DFT results

With r2SCAN, we obtain for AsCaP3Pd2 (#44) (remark: doubtful: the cell and its end members may not have kept one structure) a mixing enthalpy with respect to I4/mmm CaPd2P4 and I4/mmm CaPd2As4 of 16.87 meV per atom.